DFT results

## lanthanum niobate (LaNbO4) [I41/amd]
r²SCAN results
convex hull distance ΔE_hull: 77 meV atom⁻¹
crystal binding energy relative to isolated atoms: 6.97 eV/atom
density: 4.96 g/cm^3
measured: LaNbO4 (monoclinic, C2/c): density 5.906 g/cm³ (powder, X-ray density, XRD unit cell)

## YSc3BN5 [Imm2]
HSE06 results
theoretical lowest direct bandgap: 0.889 eV
median energy of optical excitations: 4.343 eV

## tetragonal strontium titanate [I4/mcm], diffusion of interstitial antimony, 5+ charge state
r²SCAN results
3D migration barrier: 3.76 eV

## BaSi4O9 [P321], Cr on Si's site, site 6g at 0.15 0.66 0.41
r²SCAN with HSE06 band edges results
zero-phonon line (ZPL) for hole capture at q = -1: 3.70 eV
dFC (hole capture, initial charge state -1): 1.26 eV
mean energy of the phonons coupled to hole capture by a centre of charge -1: 83 meV
lower bound on the Huang–Rhys factor S for hole capture in charge state -1: 15.2
classical barrier height Eb for nonradiative h⁺ capture at q = -1: 1.18 eV
vertical emission energy for radiative hole capture by the -1 state: 2.44 eV